PBEsol predicts that the neutral point defect $\mathrm{V_{Ni}}$ (site 1 of 3) in tetragonal Ca$_{2}$Ni$_{4}$CuGe$_{3}$ (#115) (supercell size: 30 atoms) has a mean density of states in a window of roughly ±0.4 eV centred on E$_{F}$ of 0.596 states/eV per atom.
r2SCAN gives V3Nb3Ge2Si (P-62m) (spins alternating (0001) planes) a mean density of states in a window of roughly ±0.4 eV centred on E$_{F}$ of 0.816 states/eV per atom, a maximum spin magnetic moment on a single atom of 0.933 Bohr magnetons and an energy difference E − E$_{FM}$ (reference initialized as FM) of 141.3 meV per V atom.